DFT results

| Compound | Symmetry | Functional | Average linear CTE at room temperature (r2SCAN) [×10⁻⁶ K⁻¹] | Average linear thermal expansion coefficient from 300 to 1000 K calculated with r2SCAN [×10⁻⁶ K⁻¹] | Mode-averaged Grüneisen parameter at room temperature calculated with the r²SCAN functional | r2SCAN thermal pressure coefficient at room temperature [MPa/K] |
|---|---|---|---|---|---|---|
| Ca6TiO8 | Fm-3m | r2SCAN, quasi-harmonic to first order | 11.02 | 12.5 | 1.54 | 3.70 |